Simulation summary

crystal	space group	case	theory	remark	result
Cs3Pr2PmS6	C2/m	Pm_Pr	r2SCAN+rVV10 with HSE06 band edges	-	number of unpaired non-4f electrons (q = +2) 0.00; number of unpaired non-4f electrons (q = +1) 1; number of unpaired non-4f electrons (q = 0) 0.00
Na3SmBr6	R-3	Zr_Sm	r2SCAN+rVV10 with HSE06 band edges	-	number of unpaired non-4f electrons (q = +1) 0.00; number of unpaired non-4f electrons (q = 0) 1; number of unpaired non-4f electrons (q = -1) 2
K3VO3S	P21/m	Sm_K, site 2e at 0.72 0.25 0.22	r2SCAN with HSE06 band edges	further charges may be stable	number of unpaired non-4f electrons (q = +2) 0.00; number of unpaired non-4f electrons (q = +1) 1; number of unpaired non-4f electrons (q = 0) 2